ordered CdS0.6Se0.4 [C2, no. 5], neutral point defect Se(S) (site 2 of 2), 30-atom simulation cell / hybrid DFT (HSE06) / computed largest gap near E_F 1.788 eV / computed highest occupied to lowest unoccupied eigenvalue gap 1.788 eV
K2Zn2MnS4 [C2/m] / DFT (r2SCAN) / energy separation to the next valence band of the same spin 1.21 eV
Na6UO6 [R-3, no. 148] / r²SCAN shifted to the HSE06 gap + spin-orbit coupling / photon energy at which the direct absorption coefficient reaches 1 μm⁻¹ 3.96 eV / computed excess of the optical onset over the energy gap 0.05 eV / photon energy at which the direct absorption coefficient reaches 10 μm⁻¹ 5.42 eV / absorption coefficient at 589 nm from direct transitions 0.00 per μm / ideal solar conversion efficiency of a 0.5 micron thick PV cell without phonon-assisted absorption 0.0 %
Y2GeWO8 [I-4, no. 82] / DFT (r2SCAN) / nearest-neighbour bond length d(Ge–O) 1.78 Å / nearest-neighbour bond length d(W–O) 1.79 Å / nearest-neighbour bond length d(Y–O) 2.32 Å
Bi2O2Te [I4/mmm], -1.6% biaxial strain in the (110) plane / MACE-MPA-0 (machine-learned potential) (remark: without LO-TO splitting) / highest-frequency Γ mode without LO–TO splitting 419 cm⁻¹
Pd2CuAg [R-3m] / DFT (r2SCAN) / imaginary part of the interband dielectric function at 3 eV 9.7 / imaginary part of the interband dielectric function at 5 eV 5.3
β-silicon nitride [P6_3/m, no. 176], Mg(Si)-Mg(Si) associate / hybrid DFT (HSE06) (remark: the host may rearrange around Mg_Si–Mg_Si(+1); a lower state of Mg_Si–Mg_Si(+1) may be missing) / total magnetization for charge state q = +1 3 Bohr magnetons
Cr(110) on Ti-ended Ti2AlN(0001) (211 MAX structure) / r²SCAN+rVV10 / interfacial cleavage energy 4.69 J m-2 / effective work of adhesion min(W_sep, 2γ_metal) 4.69 J m-2 / contact angle 60.2 ° / metal–substrate distance 2.37 Å
RbTmO2(10-14) on Dy2O3(110) / r²SCAN+rVV10 / work of separation (WoS) 1.39 J m-2 / minimum interfacial distance 2.21 Å / potential step due to the interface dipole -0.646 eV
NiC8H12S4 [P-1, no. 2] / r²SCAN+rVV10 / average Bader charge of Ni 0.54 e / average Bader charge of C -0.12 e / average Bader charge of H 0.05 e / average Bader charge of S -0.04 e
Ti(0001)/BAs(111)A Schottky contact, fit 2 / r²SCAN+rVV10 with HSE06 band edges (remark: this method failed a lab check: a barrier's change between two metals on one substrate) / n-type Schottky barrier 0.979 eV / p-type Schottky barrier 0.775 eV
NiAs-type scandium monotelluride / HISS (remark: doubtful) / mean Fermi speed 5.078 10⁵ m/s